First-principles data

Compound & Space group & Functional & Result \\
\hline
orthorhombic Pb$_3$STe$_3$Zn & Amm2 & MS1 & cell volume (Z = 2) 511.6 Å³; volume per atom 31.97 Å³ \\
CsBaFe2O3N & P-1 & r2SCAN & unit-cell volume (Z = 2) 277.0 Å³ \\
monoclinic Nb$_2$NiTa$_8$ & C2/m & PBEsol & volume of the unit cell (Z = 2) 373.8 Å³; volume per atom 16.99 Å³ \\
monoclinic Ag$_4$As$_2$Ba$_3$P$_2$Sr & Cm & r2SCAN & unit cell volume 631.5 Å³; number of atoms in the cell 24; volume per atom 26.31 Å³ \\